Computed values

CrCoP2 (No. 31) by r2SCAN + spin-orbit coupling => orbital magnetic moment of cobalt with spins along the a axis 0.011 Bohr magnetons, Co orbital moment for magnetization along the c axis 0.010 Bohr magnetons
Rb2NaYBr6 (P21/c) by HSE06 => calculated electronic band gap 5.7 eV
NaMg(SO4)F·2H2O (P21/m) by r²SCAN => square root of the per-axis mean-square displacement (MSD) of Na at 0 K 0.073 Å, square root of the per-axis mean-square displacement (MSD) of Mg at 0 K 0.053 Å, square root of the per-axis mean-square displacement (MSD) of H at 0 K 0.138 Å, square root of the per-axis mean-square displacement (MSD) of S at 0 K 0.045 Å, square root of the per-axis mean-square displacement (MSD) of O at 0 K 0.067 Å, square root of the per-axis mean-square displacement (MSD) of F at 0 K 0.063 Å
I-4 Ni3P(100) on C2/c Li3TaO4(001), fit 2 by r2SCAN+rVV10 (remark: this method failed a lab check: work of separation) => work of separation (WoS) 1.31 J/m2
Th3Si2 (P4/mbm) by r²SCAN => bulk modulus K 92 GPa
Ba2AuZn (No. 38) by r²SCAN => Zn-site V_zz 3.71 ×10²¹ V/m², quadrupole asymmetry parameter for zinc 0.79, magnitude of the Zn quadrupole coupling constant 10.9 MHz, highest ν_NQR(Zn) 3.00 MHz
RbKAgSb (Ama2) by PBEsol (remark: doubtful) => mean clamped-ion dielectric constant 7.280, mean long-wavelength refractive index 2.698
Au(SeO3)Cl (P-1), interstitial H, in equilibrium with the phases into which the crystal would decompose by r2SCAN+rVV10 with HSE06 band edges => formation energy at the VBM for charge state +1 -0.96 eV, formation energy at the VBM for charge state 0 0.94 eV
Ta3S4 (No. 176) by r²SCAN => intensity reflection coefficient at 450 nm 41 %, intensity reflection coefficient at 550 nm 40 %, intensity reflection coefficient at 633 nm 43 %, intensity reflection coefficient at 650 nm 44 %
YCu2Zn3 (P6/mmm) by BLYP => mean atomic volume 16 Å3/atom
C4H4O6Pb (No. 19) by r2SCAN+rVV10 shifted to the HSE06 gap => n_∞ 1.80, electronic contribution to the dielectric constant 3.25, refractive index n (λ = 589 nm) 1.83, optical anisotropy Δn in the long-wavelength limit 0.082, birefringence at a wavelength of 589 nm 0.087, Abbe number 41
AsOBr (No. 129), same cell size and shape as SbOBr by DD-RSH-CAM => calculated smallest direct gap 1.905 eV
theta-Al2O3, oxygen-site hydrogen (site 1 of 3), doped with 8.33% hydrogen by PBEsol => calculated largest energy gap near the Fermi level 3.797 eV, calculated HOMO-LUMO energy gap ΔE_HL 0.469 eV; vs expt.: undoped Al2O3 (θ, C2/m): band gap = 7.4 eV
Ti4VFe3 (P4/mmm) by r²SCAN => bulk modulus K 170 GPa
Fe4O5F3 (No. 2) by r2SCAN+U => saturation magnetization 0.36 T
CaRu4Sn6 (I-42m) by r²SCAN => product of resistivity and electron mean free path along the least favourable axis 88.6 ×10⁻¹⁶ Ω m²
Zr7Co2Rh2 (No. 44) by r²SCAN => average volume of zirconium atoms by Bader partitioning 16.7 Å^3, average volume of cobalt atoms by Bader partitioning 21.0 Å^3, average volume of rhodium atoms by Bader partitioning 25.2 Å^3
non-crystalline Se0.68As0.32 by r2SCAN+rVV10 (remark: a learned potential made the glass) => density 4.35 g/cm^3
non-crystalline silicon-carbon (73 at.% Si and 27 at.% C, ρ = 2.199 g/cm³) by r2SCAN with HSE06's shift (remark: a learned potential made the glass; this method failed a lab check: refractive index) => n(633 nm) 3.599
Ga2Te2S (No. 9) by r2SCAN+rVV10 => elastic constant C11 50.9 GPa, elastic constant C12 20.5 GPa, elastic constant C13 7.4 GPa, elastic constant C22 67.4 GPa, elastic constant C23 12.7 GPa, elastic constant C33 77.7 GPa
SrMgAsF (P4/nmm) by r²SCAN => static ε_r 14
FeNi4Zn3 (P4/mmm), -1% biaxial strain in the (001) plane by BEEF-vdW => magnetization M 0.4 μB/atom
BaPb2F6 (No. 71), pressure: 10 GPa by r²SCAN => wavenumber of the lowest-lying optical phonon at the Brillouin zone centre (negative if imaginary) 64.72 cm-1, mean clamped-ion dielectric constant 2.972, mean long-wavelength refractive index 1.724
MgTe(11-20) [P63mc]/Ba3GeO(010) [Pnma] stack by r2SCAN+rVV10 => work of separation (WoS) 0.86 J/m2, smallest cross-interface atomic separation 1.90 Å, interface dipole barrier 1.38 eV
CrRhPt (I4mm) by r²SCAN => product of resistivity and electron mean free path along the least favourable axis 18.4 ×10⁻¹⁶ Ω m²
AgCd2AlS4 (No. 121) by r²SCAN (remark: signs depend on the cell's orientation) => electronic part of the linear electro-optic coefficient r41 1.23 pm/V, electronic part of the linear electro-optic coefficient r63 1.19 pm/V
Fe2Ge3 (No. 116) by PBEsol => magnetization M 0.0 μB/atom
Sr2CdP2 (No. 36) by r2SCAN+rVV10 => mean net atomic charge of Sr from Bader analysis 1.42 e, mean net atomic charge of Cd from Bader analysis 0.34 e, mean net atomic charge of P from Bader analysis -1.60 e
HfMn3Co4(3 1 0) surface (No. 229) by r²SCAN => surface energy γ 2.3 J/m2
Sn3SSe3Te2 (No. 156), 0% unlike-species pairs, P3m1 ordering by r2SCAN+rVV10 => density of states N(E) averaged over approximately E_F ± 0.4 eV 0.215 states/eV per atom
CsTlIn2Br4 (No. 10), same cell size and shape as CsTlIn2I4 by PBEsol => calculated electronic band gap 2.3 eV
LiNbO3-type ZnTiO3 (No. 161) by Boltzmann equation in r2SCAN+U => κ_C/(κ_P + κ_C) at room temperature (r2SCAN+U phonon BTE) 10.93 %, κ_L,max/κ_L,min at room temperature from the r²SCAN+U phonon BTE 1.11, lattice thermal conductivity along the least conductive direction at room temperature (BTE, r2SCAN+U) 5.37 W/m-K, mean relative phonon linewidth at room temperature (BTE, r2SCAN+U) 3.32 %, orientation-averaged phonon thermal conductivity at room temperature from r²SCAN+U Boltzmann transport calculations 5.56 W/m-K